First-principles data

Crystal; Space group; Functional; Bare plasma frequency ω_pl [eV]; rms band velocity at the Fermi level [×10⁵ m/s]; Product of resistivity and mean free path [×10⁻¹⁶ Ω m²]; Lowest plasma frequency ω_p [eV]; ω_p,max [eV]; Product of bulk resistivity and mean free path (ρ_0λ) along the optimal axis [×10⁻¹⁶ Ω m²]
Sc2Ga3Al3; Pmmm; r2SCAN; 5.82; 8.41; 13.4; 5.68; 5.92; 13.2
Sc3AuAl2; P4/mmm, No. 123; r2SCAN; 3.39; 3.94; 17.8; 2.54; 3.74; 14.9
GaTi5S8; Cm, No. 8; r2SCAN; 1.28; 1.75; 56.0; 0.79; 1.73; 32.8
BaAgZn; P6_3/mmc, No. 194; r2SCAN; 4.72; 6.21; 14.9; 3.92; 5.07; 13.8
Y4NiAl3; P4/mmm; r2SCAN; 2.58; 4.05; 33.1; 2.11; 2.78; 29.0
Ti4CrZn3; P4/mmm, No. 123; r2SCAN; 2.73; 2.98; 20.9; 0.65; 3.31; 14.3
BaCa; P4/nmm; r2SCAN; 1.64; 2.80; 55.7; 1.55; 1.80; 46.7
Ca3GaAl; Cmcm, No. 63; r2SCAN; 4.53; 7.08; 18.1; 4.43; 4.59; 17.9
La4InGa2; R-3m, No. 166; r2SCAN; 2.55; 2.67; 21.7; 2.37; 2.64; 20.7
Mg2Rh3In; Cmmm, No. 65; r2SCAN; 5.85; 7.31; 10.8; 5.63; 6.00; 9.80
Ti2O; Pnnm, No. 58; r2SCAN; 2.36; 2.67; 24.9; 1.42; 3.25; 15.0
Ba2Ag4Zn3Al; P-4m2; r2SCAN; 3.93; 5.37; 18.6; 3.36; 4.19; 16.1